Calculated properties

Formula & Symmetry & Case & Functional & Remark & Result \\
\hline
As2Ba2O2Zn3 & I4/mmm, No. 139 & - & HSE06 & - & valence band complexity factor Nv*K* from HSE06 1.3; hole mass mh along the lowest-mass direction with the HSE06 hybrid functional 0.30 mₑ; mh* in the heaviest direction (HSE06) 3.20 mₑ; smallest HSE06 direct gap between the top two valence bands near the band edge 0.20 eV; assured hole Fermi surface complexity factor (HSE06) 1.3; assured HSE06 hole DOS effective mass 0.53 mₑ \\
MoO6TaV & P4_2nm, No. 102 & - & MS0 & not the ground state; doubtful: the run may have ended in a false, metastable or unconverged electronic or spin state & mean density of states in a window of roughly ±0.4 eV centred on EF 0.313 states/eV per atom; spin polarization P close to the Fermi level 9.23 %; largest single-site spin moment (m_max) 1.772 μB \\
Sc4C3 & I-43d & - & r2SCAN & - & electron density-of-states effective mass 0.95 mₑ; effective DOS Nc (T = 300 K) 2.3e+19 cm⁻³; splitting between the lowest and second-lowest conduction bands 0.00 eV; hole effective mass 0.21 mₑ; valence band DOS mass 0.49 mₑ; effective density of states in the valence band at 300 K 8.5e+18 cm⁻³ \\
Ga3Ir2Mg2 & C2/m, No. 12 & +1.2% equibiaxial strain in (001) & r2SCAN & doubtful & strain energy per atom 1.992 meV atom⁻¹ \\